First-principles data

[rev-vdW-DF2] Sn2LiAs2 (R-3m): volume of the unit cell (hexagonal axes, 15 atoms) = 355.1 Å³, volume per atom = 23.67 Å³
[r2SCAN+rVV10] BaPb4Cl10 (R-3m): volume of the unit cell (hexagonal axes, 45 atoms) = 1300 Å³, volume per atom = 28.90 Å³
[hybrid DFT (HSE06)] Al6CoLa (P4/mmm): volume of the unit cell = 147.5 Å³, number of atoms in the cell = 8
[r2SCAN+rVV10] C4H16Fe3N4Se4 (C2/c): volume of the unit cell (Z = 4) = 1323 Å³
[r2SCAN+U] FeKB4O6F3 (P21/c): volume of the unit cell = 613.8 Å³, number of atoms in the cell = 60, volume per atom = 10.23 Å³
[DFT (PBEsol)] TiSi2O6 (C222): volume of the unit cell = 283.4 Å³, number of formula units Z = 2
[rev-vdW-DF2] PdBaS2 (Cmcm): volume of the unit cell = 403.8 Å³, number of atoms in the cell = 16
[PET-MAD-S 1.6 (machine-learned potential)] CdCu2GeSe2Te2 (P1): volume of the unit cell = 206.4 Å³, number of formula units Z = 1